First-principles data

At the r2SCAN level, kyawthuite (bismuth antimonate) in C2/c (calculated at 600 K) shows a frequency below which heat is carried in 100 nm grains (50%) of 68 cm-1 and a frequency below which heat is carried in 100 nm grains (90%) of 424 cm-1. According to r2SCAN+rVV10, AgAl3As2Te2 in P-4m2 (at 600 K) has a frequency below which heat is carried in 100 nm grains (50%) of 74 cm-1 and a frequency below which heat is carried in 100 nm grains (90%) of 313 cm-1. At the r2SCAN level, potassium hexahydroxostannate in R-3 (calculated at 300 K) shows a frequency below which heat is carried in 100 nm grains (50%) of 58 cm-1 and a frequency below which heat is carried in 100 nm grains (90%) of 162 cm-1. According to r2SCAN+U, BaCo4Sb2O12 in I4/m (calculated at 300 K) has a frequency below which heat is carried in 100 nm grains (50%) of 121 cm-1 and a frequency below which heat is carried in 100 nm grains (90%) of 298 cm-1. At the r2SCAN level, CaZrN2 in R-3m (calculated at 600 K) shows a frequency below which heat is carried in 100 nm grains (50%) of 163 cm-1 and a frequency below which heat is carried in 100 nm grains (90%) of 345 cm-1. According to r2SCAN, KGa(SeO3)2 in Pnma (calculated at 600 K) has a frequency below which heat is carried in 100 nm grains (50%) of 61 cm-1 and a frequency below which heat is carried in 100 nm grains (90%) of 200 cm-1. According to r2SCAN, Zn2SnS4 in I-42m (calculated at 300 K) has a frequency below which heat is carried in 100 nm grains (50%) of 55 cm-1 and a frequency below which heat is carried in 100 nm grains (90%) of 97 cm-1. According to r2SCAN, ZrFeRhAl in F-43m (calculated at 300 K) has a frequency below which heat is carried in 100 nm grains (50%) of 121 cm-1 and a frequency below which heat is carried in 100 nm grains (90%) of 225 cm-1. According to r2SCAN+U, Mg7FeSi4O16 in P-1 (at 600 K) has a frequency below which heat is carried in 100 nm grains (50%) of 115 cm-1 and a frequency below which heat is carried in 100 nm grains (90%) of 344 cm-1. According to r2SCAN, CoGaV3Se8 in R3m (at 300 K) has a frequency below which heat is carried in 100 nm grains (50%) of 53 cm-1 and a frequency below which heat is carried in 100 nm grains (90%) of 90 cm-1. At the r2SCAN+U level, ZnNi9O10 in P-1 (calculated at 600 K) shows a frequency below which heat is carried in 100 nm grains (50%) of 113 cm-1 and a frequency below which heat is carried in 100 nm grains (90%) of 281 cm-1. According to r2SCAN+U, Ca3Mn2Si3O12 in I41/a (at 300 K) has a frequency below which heat is carried in 100 nm grains (50%) of 95 cm-1 and a frequency below which heat is carried in 100 nm grains (90%) of 286 cm-1. According to r2SCAN, AgScSi2O6 in C2/c (at 600 K) has a frequency below which heat is carried in 100 nm grains (50%) of 184 cm-1 and a frequency below which heat is carried in 100 nm grains (90%) of 661 cm-1. At the r2SCAN+rVV10 level, tungsten telluride in R3m (calculated at 600 K) shows a frequency below which heat is carried in 100 nm grains (50%) of 57 cm-1 and a frequency below which heat is carried in 100 nm grains (90%) of 93 cm-1. According to r2SCAN, Bi2In4S9 in P-3c1 (at 300 K) has a frequency below which heat is carried in 100 nm grains (50%) of 38 cm-1 and a frequency below which heat is carried in 100 nm grains (90%) of 115 cm-1. According to r2SCAN, Sc2In4O9 in P-3c1 (at 600 K) has a frequency below which heat is carried in 100 nm grains (50%) of 69 cm-1 and a frequency below which heat is carried in 100 nm grains (90%) of 165 cm-1.